Ag$_{6}$BiPSe$_{8}$ [F$\bar{4}$3m] was studied in hybrid DFT (HSE06) (remark: doubtful: it includes the strain energy of another functional's geometry), where its formation energy referenced to the P$\bar{4}$3m phases of Ag$_{3}$BiSe$_{4}$ and Ag$_{3}$PSe$_{4}$ equals 19.83 meV atom⁻¹.